Computed values

With r2SCAN meta-GGA, we obtain for alpha-Sm2S3 a constant-volume heat capacity at 50 K of 32.0 J/(mol K), a constant-volume heat capacity at 100 K of 73.0 J/(mol K), a constant-volume heat capacity at 200 K of 106.5 J/(mol K), a constant-volume heat capacity at 298 K of 116.0 J/(mol K), a constant-volume heat capacity at 600 K of 122.5 J/(mol K) and a constant-volume heat capacity at 1000 K of 124.0 J/(mol K). With r2SCAN meta-GGA, we obtain for Ir3Si [I4/mcm] a constant-volume heat capacity at 50 K of 26.0 J/(mol K), a constant-volume heat capacity at 100 K of 59.2 J/(mol K), a constant-volume heat capacity at 200 K of 84.4 J/(mol K), a constant-volume heat capacity at 298 K of 92.0 J/(mol K), a constant-volume heat capacity at 600 K of 97.6 J/(mol K) and a constant-volume heat capacity at 1000 K of 99.2 J/(mol K). Calculations on La2(HPO3)3·2H2O [P-1, no. 2] with r2SCAN meta-GGA yield a constant-volume heat capacity at 50 K of 69 J/(mol K), a constant-volume heat capacity at 100 K of 161 J/(mol K), a constant-volume heat capacity at 200 K of 264 J/(mol K), a constant-volume heat capacity at 298 K of 331 J/(mol K), a constant-volume heat capacity at 600 K of 439 J/(mol K) and a constant-volume heat capacity at 1000 K of 497 J/(mol K). Calculations on Cs2KFe(CN)6 [P21/c, no. 14] with r2SCAN meta-GGA yield a constant-volume heat capacity at 50 K of 114 J/(mol K), a constant-volume heat capacity at 100 K of 181 J/(mol K), a constant-volume heat capacity at 200 K of 261 J/(mol K), a constant-volume heat capacity at 298 K of 301 J/(mol K), a constant-volume heat capacity at 600 K of 342 J/(mol K) and a constant-volume heat capacity at 1000 K of 368 J/(mol K). Calculations on YPtAs [P63/mmc, no. 194] with r2SCAN meta-GGA yield a constant-volume heat capacity at 50 K of 31.5 J/(mol K), a constant-volume heat capacity at 100 K of 55.5 J/(mol K), a constant-volume heat capacity at 200 K of 68.7 J/(mol K), a constant-volume heat capacity at 298 K of 72.0 J/(mol K), a constant-volume heat capacity at 600 K of 74.1 J/(mol K) and a constant-volume heat capacity at 1000 K of 74.7 J/(mol K). Calculations on SrCoOSe [P63mc] with r2SCAN meta-GGA yield a constant-volume heat capacity at 50 K of 26.8 J/(mol K), a constant-volume heat capacity at 100 K of 56.0 J/(mol K), a constant-volume heat capacity at 200 K of 80.8 J/(mol K), a constant-volume heat capacity at 298 K of 89.6 J/(mol K), a constant-volume heat capacity at 600 K of 96.8 J/(mol K) and a constant-volume heat capacity at 1000 K of 98.8 J/(mol K). Calculations on Ti3Pt4Sb4 [I-42m, no. 121] with r2SCAN meta-GGA yield a constant-volume heat capacity at 50 K of 81 J/(mol K), a constant-volume heat capacity at 100 K of 176 J/(mol K), a constant-volume heat capacity at 200 K of 241 J/(mol K), a constant-volume heat capacity at 298 K of 258 J/(mol K), a constant-volume heat capacity at 600 K of 271 J/(mol K) and a constant-volume heat capacity at 1000 K of 273 J/(mol K). With r2SCAN meta-GGA, we obtain for Ba5Ir2O10 [C2221, no. 20] a constant-volume heat capacity at 50 K of 112 J/(mol K), a constant-volume heat capacity at 100 K of 207 J/(mol K), a constant-volume heat capacity at 200 K of 309 J/(mol K), a constant-volume heat capacity at 298 K of 359 J/(mol K), a constant-volume heat capacity at 600 K of 405 J/(mol K) and a constant-volume heat capacity at 1000 K of 416 J/(mol K). With r2SCAN meta-GGA, we obtain for Ca3La3(BO3)5 [P63mc] a constant-volume heat capacity at 50 K of 62 J/(mol K), a constant-volume heat capacity at 100 K of 190 J/(mol K), a constant-volume heat capacity at 200 K of 348 J/(mol K), a constant-volume heat capacity at 298 K of 434 J/(mol K), a constant-volume heat capacity at 600 K of 559 J/(mol K) and a constant-volume heat capacity at 1000 K of 611 J/(mol K). Calculations on CsEuAsS3 [P21/c, no. 14] with r²SCAN+rVV10 yield a constant-volume heat capacity at 50 K of 63.0 J/(mol K), a constant-volume heat capacity at 100 K of 101.4 J/(mol K), a constant-volume heat capacity at 200 K of 131.4 J/(mol K), a constant-volume heat capacity at 298 K of 140.4 J/(mol K), a constant-volume heat capacity at 600 K of 147.0 J/(mol K) and a constant-volume heat capacity at 1000 K of 148.8 J/(mol K). With r2SCAN meta-GGA, we obtain for CuCoPtS4 [Imma, no. 74] a constant-volume heat capacity at 50 K of 24.5 J/(mol K), a constant-volume heat capacity at 100 K of 70.7 J/(mol K), a constant-volume heat capacity at 200 K of 129.5 J/(mol K), a constant-volume heat capacity at 298 K of 151.9 J/(mol K), a constant-volume heat capacity at 600 K of 168.7 J/(mol K) and a constant-volume heat capacity at 1000 K of 172.2 J/(mol K). Calculations on ordered Na0.5Li0.5PbBr3 [R3, no. 146] with r²SCAN+rVV10 yield a constant-volume heat capacity at 50 K of 70.0 J/(mol K), a constant-volume heat capacity at 100 K of 102.5 J/(mol K), a constant-volume heat capacity at 200 K of 118.0 J/(mol K), a constant-volume heat capacity at 298 K of 121.5 J/(mol K), a constant-volume heat capacity at 600 K of 124.0 J/(mol K) and a constant-volume heat capacity at 1000 K of 124.5 J/(mol K). With r2SCAN meta-GGA, we obtain for thiospinel Co2MnS4 a constant-volume heat capacity at 50 K of 17.5 J/(mol K), a constant-volume heat capacity at 100 K of 65.1 J/(mol K), a constant-volume heat capacity at 200 K of 128.1 J/(mol K), a constant-volume heat capacity at 298 K of 150.5 J/(mol K), a constant-volume heat capacity at 600 K of 168.0 J/(mol K) and a constant-volume heat capacity at 1000 K of 172.2 J/(mol K). With r2SCAN meta-GGA, we obtain for AgCoS2 [R-3m, no. 166] a constant-volume heat capacity at 50 K of 22.0 J/(mol K), a constant-volume heat capacity at 100 K of 44.0 J/(mol K), a constant-volume heat capacity at 200 K of 74.8 J/(mol K), a constant-volume heat capacity at 298 K of 86.8 J/(mol K), a constant-volume heat capacity at 600 K of 96.4 J/(mol K) and a constant-volume heat capacity at 1000 K of 98.4 J/(mol K). Calculations on Pb2As3O6Cl [Pnma, no. 62] with r²SCAN+rVV10 yield a constant-volume heat capacity at 50 K of 79 J/(mol K), a constant-volume heat capacity at 100 K of 142 J/(mol K), a constant-volume heat capacity at 200 K of 209 J/(mol K), a constant-volume heat capacity at 298 K of 245 J/(mol K), a constant-volume heat capacity at 600 K of 282 J/(mol K) and a constant-volume heat capacity at 1000 K of 293 J/(mol K). With r2SCAN meta-GGA, we obtain for MgGaCrS4 [Imma, no. 74] a constant-volume heat capacity at 50 K of 24.5 J/(mol K), a constant-volume heat capacity at 100 K of 76.3 J/(mol K), a constant-volume heat capacity at 200 K of 134.4 J/(mol K), a constant-volume heat capacity at 298 K of 154.0 J/(mol K), a constant-volume heat capacity at 600 K of 169.4 J/(mol K) and a constant-volume heat capacity at 1000 K of 172.9 J/(mol K).